Q: What does r²SCAN+D3(BJ) give for Zr3Te2 in I4/mmm ((001) in-plane biaxial strain of -1.5%)?
A: The strain normal to the (001) plane is 1.086 %.

Task: estimate the HSE06 result for Be2SnGeAs4 in I-4 (+2% biaxial strain in the (001) plane).
Answer: strain normal to the (001) plane -1.488 %

Q: What does r2SCAN give for ZnGeN2 in I-42d (-0.5% biaxial strain in the (001) plane)?
A: The strain normal to the (001) plane is 0.548 %.

Q: What does PBEsol give for Fe6InSb in P4/mmm ((001) in-plane biaxial strain of +3.6%)?
A: The strain normal to the (001) plane is -5.566 %.

Q: What does HSE06 give for Ti2RuNiBi2 in I-42d ((001) in-plane biaxial strain of +1.6%)?
A: The strain normal to the (001) plane is -1.333 %.

Q: What does r2SCAN give for Mg5NiIn in P4/mmm (+0.75% biaxial strain in the (001) plane)?
A: The strain normal to the (001) plane is -0.800 %.

Task: estimate the r2SCAN result for ordered In0.8Ga0.2N in I-4 ((001) in-plane biaxial strain of +2.4%).
Answer: strain normal to the (001) plane -3.204 %